Calculated properties

O$_{2}$Zr$_{15}$ (P-3, no. 147); r2SCAN; total magnetic moment 0.00 μB/formula unit
Mn$_{3}$O$_{6}$Sc (Ia-3, no. 206); r2SCAN; total magnetic moment 0.00 μB/formula unit
Ba3U2VS9 (P-3m1); r²SCAN+rVV10; total magnetic moment 0.00 μB/formula unit
H$_{4}$LiW (I4$_{1}$/amd, no. 141); r2SCAN; total magnetic moment 0.00 μB/formula unit
GeNiO$_{4}$Sr (Pnma, no. 62); r2SCAN; total magnetic moment 0.00 μB/formula unit
Lu$_{2}$O$_{7}$Pb$_{2}$ (Fd-3m, no. 227); r2SCAN; total magnetic moment 0.00 μB/formula unit
Cs$_{2}$O$_{3}$Sn (Cmcm, no. 63); r2SCAN; total magnetic moment 0.00 μB/formula unit
Ni$_{3}$O$_{8}$P$_{2}$ (Cmce, no. 64); r²SCAN+U (remark: the magnetic order is undecided); total magnetic moment 2.00 μB/formula unit
CoPt (Pmma, no. 51); HSE06 (remark: not the ground state); total magnetic moment 0.00 μB/formula unit
KGe2V3O9 (P63/mmc); r²SCAN+U; total magnetic moment 0.00 μB/formula unit
AlCo$_{2}$Mn (Fm-3m, no. 225); LDA; total magnetic moment 4.03 μB/formula unit
Co$_{7}$In (Fm-3m, no. 225); PBEsol (remark: another spin order may be lower); total magnetic moment 10.36 μB/formula unit
Ni$_{5}$O$_{18}$Te$_{3}$Zn$_{4}$ (C2/c, no. 15); r²SCAN+U (remark: the magnetic order is undecided); total magnetic moment 0.00 μB/formula unit
CuFeKrNiS$_{4}$ (P2$_{1}$/c, no. 14); r²SCAN+rVV10; total magnetic moment 0.00 μB/formula unit
Ag$_{2}$CaCl$_{6}$Mn (P2$_{1}$/m, no. 11); r²SCAN+U (remark: the magnetic order is undecided); total magnetic moment 5.0 μB/formula unit
AgRhZr$_{4}$ (P4/mmm, no. 123); r2SCAN; total magnetic moment 0.00 μB/formula unit
AgCu$_{3}$Rh$_{2}$ (P4/mmm, no. 123); AM05 (remark: another spin order may be lower); total magnetic moment 0.64 μB/formula unit
RbTi4O8 (Cm); r²SCAN+U; total magnetic moment 0.00 μB/formula unit
B$_{4}$Li$_{2}$Ti (R-3m, no. 166); r2SCAN; total magnetic moment 0.00 μB/formula unit
GeSe$_{4}$Te (P1, no. 1); r²SCAN+rVV10; total magnetic moment 0.00 μB/formula unit
RhFe (Cmmm); LDA (remark: another spin order may be lower); total magnetic moment 2.93 μB/formula unit
C$_{12}$H$_{15}$CuN$_{3}$O$_{5}$ (P-1, no. 2); r²SCAN+rVV10; total magnetic moment 0.00 μB/formula unit
Cu2AlRhO4 (P-3m1); r²SCAN+U; total magnetic moment 0.00 μB/formula unit
NaCl-type OSr; r2SCAN; total magnetic moment 0.00 μB/formula unit